{"formula": "Ni3S4", "sg": "Fd-3m, no. 227", "case": "interchange of one Ni atom and one S atom, charge: 0", "xc": "r²SCAN", "energy to exchange two nearby atoms [eV]": 3.47}
{"formula": "SnCu3", "sg": "P63/mmc, no. 194", "case": "interchange of one Cu atom and one Sn atom, charge: 0", "xc": "r²SCAN", "energy to exchange two nearby atoms [eV]": 1.26}